DFT results

Au4 Mg7 Pt23 in Cmmm; r²SCAN; energy of formation: -0.51 eV/atom
Ge3 Nb2 Si1 V6 in C2; MACE-MPA-0 (machine-learned potential); energy of formation: -0.26 eV/atom
Cd1 S2 Te2 Zn3 in R3m; optB86b-vdW (remark: doubtful: it includes the strain energy of another functional's geometry); energy of formation: -0.54 eV/atom
Hg2 Te7 Zn5 in I-4m2; PBEsol; energy of formation: -0.32 eV/atom
Ag1 H4 Li3 S2 Se2 in P1, periodic 1/1 multilayer; r²SCAN; energy of formation: -0.63 eV/atom
B1 Ti2 in I4/mcm; r²SCAN; energy of formation: -0.43 eV/atom
Ag1 In1 Se1 Te1 in I212121; r²SCAN; energy of formation: -0.44 eV/atom
B2 C1 Th1 in R-3m; r²SCAN; energy of formation: -0.59 eV/atom
Ag2 Au1 Sn1 in I-4m2; r²SCAN; energy of formation: -0.01 eV/atom
Au1 Li8 in I4/mmm; r²SCAN; energy of formation: -0.17 eV/atom
Au2 Cd1 Si1 Te4 in I-42m; LDA (remark: doubtful: it includes the strain energy of another functional's geometry); energy of formation: -0.07 eV/atom
Ca3 P4 Si2 in P21/c; r²SCAN; energy of formation: -1.04 eV/atom